1. Y3S2 (space group R-3c): DFT-HSE06 largest sphere-integrated Y moment magnitude 0.11 Bohr magnetons
2. La3BeCrS7 (space group P63): DFT-r2SCAN electron DOS effective mass 6.1 m_e, electron effective density of states (Nc) at 300 K 3.8e+20 per cm³, energy distance to the next-lowest conduction band with the same spin orientation 0.00 eV, effective mass of a hole (m*h) 1.1 m_e, mdh* 1.1 m_e, NV (300 K) 2.9e+19 per cm³
3. TaIrZn2 (space group F-43m), (110) surface, 10.9 Å film: WC (remark: doubtful: it includes the strain energy of another functional's geometry) surface energy per unit area 2.19 J m-2
4. NiAs-type MnSe (space group P63/mmc): r²SCAN with spin–orbit coupling MAE per unit volume -0.91 MJ/m³, magnetocrystalline anisotropy (MCA) -0.22 meV per magnetic atom
5. amorphous Co55Fe21Zr14B10: DFT-r2SCAN (remark: a learned potential made the glass) ρ 7.941 g/cm³, energy of formation from the elements -0.037 eV/atom
6. Zn3Cr3O8 (space group R-3m): r²SCAN+U optical reflectivity R at 450 nm 15 %, optical reflectivity R at 550 nm 13 %, optical reflectivity R at 633 nm 12 %, optical reflectivity R at 650 nm 12 %
7. Cs4Cu2BiAs (space group Amm2): r²SCAN+rVV10 E_above_hull 39 meV atom⁻¹, cohesive energy (E_coh) 2.52 eV/atom, mass density 5.30 g/cm³, SOC-corrected formation energy -0.387 eV/atom
8. TlTbTe2 (space group R-3m): DFT-HSE06 intrinsic a-axis thermopower at 600 K 26 μV/K, intrinsic a-axis thermopower at 900 K -18 μV/K, Seebeck tensor component Scc at 600 K without doping 773 μV/K, Seebeck tensor component Scc at 900 K without doping 543 μV/K
9. Hf3Ni2Pd2As4 (space group Pm): DFT-r2SCAN dNN(Ni–As) 2.36 angstrom, dNN(Pd–As) 2.48 angstrom, dNN(Hf–As) 2.58 angstrom
10. Ti2ZnGa3 (space group P2/m): r²SCAN+D3(BJ)-ATM computed band-gap energy 0.00 eV
11. a-Te0.63Sb0.19Si0.18: r²SCAN+rVV10 (remark: a learned potential made the glass) harmonic specific heat at 500 K 0.225 J/(g K), harmonic specific heat at 600 K 0.227 J/(g K)
12. Ca3Sc2(SeO3)6 (space group R-3c), at 600 K: DFT-r2SCAN lattice thermal conductivity along the a axis within a single 100 nm grain 1.1 W/mK, grain-interior phonon thermal conductivity parallel to b at 100 nm grain size 1.1 W/mK, lattice thermal conductivity along the c axis within a single 100 nm grain 0.82 W/mK